Calculated properties

According to r2SCAN+rVV10, Ce2SeCl2F2 [#166] has a distance to the next conduction band of its spin of 0.00 eV, a hole density of states mass of 23 m_e, an effective density of valence states at 300 K of 2.9e+21 per cm³ and a distance to the next valence band of its spin of 0.00 eV.